{"formula": "Cs3RbPd2Se4", "sg": "C2", "xc": "PBEsol+DMFT", "largest long-lived d-shell local moment in the paramagnetic state [Bohr magnetons]": 0.000, "largest instantaneous d-shell magnetic moment [Bohr magnetons]": 0.771}
{"formula": "NiPd6Cr2 (001)", "sg": "Fmmm", "case": "t_film = 11.6 Å", "xc": "PBEsol+DMFT", "remark": "not the ground state", "largest long-lived d-shell local moment in the paramagnetic state [Bohr magnetons]": 4.212, "largest instantaneous d-shell magnetic moment [Bohr magnetons]": 4.320}
{"formula": "Pd9AuSn2", "sg": "P4/mmm", "xc": "PBEsol+DMFT", "largest long-lived d-shell local moment in the paramagnetic state [Bohr magnetons]": 0.042, "largest instantaneous d-shell magnetic moment [Bohr magnetons]": 0.678, "effective mass enhancement": 1.048}
{"formula": "CoMnSb", "sg": "Fm-3m", "xc": "PBEsol+DMFT", "largest long-lived d-shell local moment in the paramagnetic state [Bohr magnetons]": 3.758, "largest instantaneous d-shell magnetic moment [Bohr magnetons]": 3.864}
{"formula": "NiPt8 (100)", "sg": "I4/mmm", "case": "t_film = 4.1 Å", "xc": "PBEsol+DMFT", "largest long-lived d-shell local moment in the paramagnetic state [Bohr magnetons]": 0.640, "largest instantaneous d-shell magnetic moment [Bohr magnetons]": 1.060}
{"formula": "Ni4Ir4Fe", "sg": "I4/mmm", "xc": "PBEsol+DMFT", "largest long-lived d-shell local moment in the paramagnetic state [Bohr magnetons]": 2.045, "largest instantaneous d-shell magnetic moment [Bohr magnetons]": 2.445}
{"formula": "sodium nickel oxide (100)", "sg": "Pmmn", "case": "t_film = 8.4 Å", "xc": "PBEsol+DMFT", "largest long-lived d-shell local moment in the paramagnetic state [Bohr magnetons]": 1.852, "largest instantaneous d-shell magnetic moment [Bohr magnetons]": 1.896}
{"formula": "Ti2RuO6", "sg": "P312", "case": "biaxially strained by -0.75% in the (0001) plane", "xc": "PBEsol+DMFT", "largest long-lived d-shell local moment in the paramagnetic state [Bohr magnetons]": 1.561, "largest instantaneous d-shell magnetic moment [Bohr magnetons]": 2.003}
{"formula": "BiMnCa2O6", "sg": "C2/m", "case": "uniaxial strain ∥ [010]: -2.4%, transverse dimensions constant", "xc": "PBEsol+DMFT", "largest long-lived d-shell local moment in the paramagnetic state [Bohr magnetons]": 3.129, "largest instantaneous d-shell magnetic moment [Bohr magnetons]": 3.329}
{"formula": "VRh", "sg": "P4/mmm", "xc": "PBEsol+DMFT", "largest long-lived d-shell local moment in the paramagnetic state [Bohr magnetons]": 0.376, "largest instantaneous d-shell magnetic moment [Bohr magnetons]": 1.921}
{"formula": "PdCo3 (10-10)", "sg": "P6_3/mmc", "case": "t_film = 8.9 Å", "xc": "PBEsol+DMFT", "largest long-lived d-shell local moment in the paramagnetic state [Bohr magnetons]": 1.555, "largest instantaneous d-shell magnetic moment [Bohr magnetons]": 1.870, "effective mass enhancement": 4.013}
{"formula": "VOI", "sg": "P2/c", "xc": "PBEsol+DMFT", "largest long-lived d-shell local moment in the paramagnetic state [Bohr magnetons]": 1.861, "largest instantaneous d-shell magnetic moment [Bohr magnetons]": 2.216, "effective mass enhancement": 4.781}
{"formula": "Sn2PtPdS8", "sg": "P-1", "case": "(100)-plane biaxial strain: +3.6%, cell clamped out of plane", "xc": "PBEsol+DMFT", "largest long-lived d-shell local moment in the paramagnetic state [Bohr magnetons]": 0.000, "largest instantaneous d-shell magnetic moment [Bohr magnetons]": 0.984}
{"formula": "Ni2DyP2 (100)", "sg": "I4/mmm", "case": "t_film = 3.8 Å", "xc": "PBEsol+DMFT", "largest long-lived d-shell local moment in the paramagnetic state [Bohr magnetons]": 0.049, "largest instantaneous d-shell magnetic moment [Bohr magnetons]": 0.967, "effective mass enhancement": 1.126}
{"formula": "VMoW2Te8", "sg": "P3m1", "case": "(0001)-plane biaxial strain: +1.5%, cell clamped out of plane", "xc": "PBEsol+DMFT", "largest long-lived d-shell local moment in the paramagnetic state [Bohr magnetons]": 0.829, "largest instantaneous d-shell magnetic moment [Bohr magnetons]": 2.030, "effective mass enhancement": 1.724}
{"formula": "WNb", "sg": "P4/nmm", "xc": "PBEsol+DMFT", "largest long-lived d-shell local moment in the paramagnetic state [Bohr magnetons]": 0.083, "largest instantaneous d-shell magnetic moment [Bohr magnetons]": 1.719, "effective mass enhancement": 1.050}